DFT results

- Sr3As4Te4 [No. 31]: r2SCAN+rVV10 magnetic moment per formula unit 0.00 μB
- LaEuPo2 [No. 123]: DFT-PBEsol (remark: another spin order may be lower) magnetic moment 7.02 μB per formula unit
- MnPtAl [No. 194]: BEEF-vdW total spin moment 3.75 μB per formula unit
- Fe2Pt3CoNi2 [No. 25]: DFT-PBE (remark: another spin order may be lower) total spin moment per formula unit 10.37 μB
- La2GaGe [No. 38]: DFT-r2SCAN magnetic moment 1.03 μB/formula unit
- Ir4Sn5 [No. 116]: r2SCAN+rVV10 magnetic moment 0.00 μB/formula unit
- EuAgTeF [No. 129]: B3PW91 (remark: another spin order may be lower) magnetic moment per formula unit 7.0 μB
- PuSn [Fm-3m]: DFT-PBEsol (remark: not the ground state; doubtful) total magnetic moment per formula unit 5.19 Bohr magnetons
- MgTaVCoIr2Sb3 [Pna21]: DFT-r2SCAN total magnetic moment per formula unit 0.00 Bohr magnetons
- NaMnO2 (sodium manganese dioxide) [No. 2]: PW91 total spin moment 0.00 μB per formula unit
- monoclinic aluminium niobate: DFT-r2SCAN net magnetic moment 0.00 μB/formula unit
- Zr3Cu4Ge4 [No. 71]: DFT-r2SCAN magnetic moment 0.00 μB/formula unit